DFT results

EuCu2Te2 (space group P-3m1), face: (0 0 1) by r2SCAN+rVV10 -> Wulff-averaged surface energy 0.34 J/m2, proportion of the equilibrium particle surface occupied by the dominant facet type 74 %, Wulff shape flatness 1.29, elongation of the crystal's equilibrium form 1, equilibrium morphology sphericity 0.84, energy of formation for a particle 5 nanometres in size -0.678 eV atom⁻¹
tetragonal yttrium oxychloride (space group P4/nmm), face: (0 0 1) by DFT-r2SCAN -> Wulff-averaged surface energy 0.37 J/m2, proportion of the equilibrium particle surface occupied by the dominant facet type 68 %, Wulff shape flatness 5.08, elongation of the crystal's equilibrium form 1, equilibrium morphology sphericity 0.62, energy of formation for a particle 5 nanometres in size -3.348 eV atom⁻¹
SrZnOSe (space group P6₃mc) by DFT-r2SCAN -> Wulff-averaged surface energy 0.65 J/m2, Wulff shape flatness 1, energy of formation for a particle 5 nanometres in size -1.883 eV atom⁻¹
LaUS₂ (space group R3̄m) by DFT-r2SCAN -> Wulff-averaged surface energy 0.72 J/m2, proportion of the equilibrium particle surface occupied by the dominant facet type 99 %, Wulff shape flatness 1, elongation of the crystal's equilibrium form 1.02, equilibrium morphology sphericity 0.81, energy of formation for a particle 5 nanometres in size -1.913 eV atom⁻¹
LaDy3V4O16 (space group P-4m2) by DFT-r2SCAN -> Wulff-averaged surface energy 0.74 J/m2, proportion of the equilibrium particle surface occupied by the dominant facet type 67 %, Wulff shape flatness 1, elongation of the crystal's equilibrium form 1.74, equilibrium morphology sphericity 0.84, energy of formation for a particle 5 nanometres in size -3.203 eV atom⁻¹